Simulation summary

- Hg₃CdTe₄ [No. 215], temperature: 300: hybrid DFT (HSE06) relative weight of the four-phonon channel in the scattering of phonons that carry heat, from HSE06-based Boltzmann transport at 300 K 37.3 %, phonon mean free path at 50% cumulative lattice thermal conductivity at 300 K (BTE, HSE06) 31.6 nm